## Co3 Ge1 Sn5 [C2/m]
r2SCAN meta-GGA results
unit cell volume: 742.3 Å³
number of formula units Z: 4

## rock-salt scandium nitride
DFT-LDA results
unit cell volume (8 atoms): 87.27 Å³
volume per atom: 10.91 Å³

## ZrSiTe [P4/nmm]
r2SCAN+rVV10 results
unit cell volume (Z = 2): 134.0 Å³

## Ba1 Cu2 Hf1 Se4 [I222]
PET-OMat-S (machine-learned potential) results
unit cell volume: 443.3 Å³
number of atoms in the cell: 16
volume per atom: 27.71 Å³